orthorhombic GaFe3Si2 in P212121, no. 19 / r2SCAN+rVV10 / unit-cell volume (24 atoms): 277.0 Å³
trigonal Bi2CaBr2 in P-3m1, no. 164 / DFT (r2SCAN) / volume of the unit cell: 191.2 Å³ / number of formula units Z: 1 / volume per atom: 38.25 Å³
orthorhombic NiZr2Sb in Amm2, no. 38 / r2SCAN+rVV10 / volume of the unit cell: 156.8 Å³ / number of atoms in the cell: 8
hexagonal ZnCdS2 in P63mc, no. 186 / PET-OMat-S (machine-learned potential) / unit cell volume: 184.7 Å³ / number of atoms in the cell: 8 / volume per atom: 23.09 Å³
Al3GaP4 in P-43m / PBE+D3(BJ) / unit cell volume (8 atoms): 163.8 Å³ / volume per atom: 20.48 Å³
cubic SnCuNiRh in F-43m, no. 216 / PET-OMat-S (machine-learned potential) / cell volume V (Z = 4): 228.0 Å³ / volume per atom: 14.25 Å³
LiMgPtSn in F-43m / MACE-MPA-0 (machine-learned potential) / cell volume: 273.2 Å³ / number of atoms in the cell: 16 / volume per atom: 17.08 Å³
Tb3Fe5O12 in Ia-3d / PBE0 / unit cell volume: 1904 Å³ / number of atoms in the cell: 160